At the r2SCAN level, Hf2Ti2Ge3 (hafnium titanium germanide) (C2/m) shows a theoretical bandgap of 0.00 eV.

At the LDA level, D023-ZrGa3 (I4/mmm) shows a compression modulus of 117 GPa.

At the r2SCAN level, MgCu2VTe4 (magnesium copper vanadium telluride) (I-42m) (in the unit cell of MgCu2SnTe4) (remark: without LO-TO splitting) shows a maximum zone-center phonon frequency (no LO-TO splitting) of 254 cm-1.

According to r2SCAN, the Au-In compound AuIn (P6_3/mmc) has a plasma energy ħω_p of 7.94 eV, a root-mean-square Fermi velocity of 11.6 ×10⁵ m/s, a ρλ of 9.40 ×10⁻¹⁶ Ω m², a minimum plasma frequency of 7.73 eV, a largest intraband plasma frequency of 8.04 eV and a ρλ along the most favorable axis of 9.21 ×10⁻¹⁶ Ω m².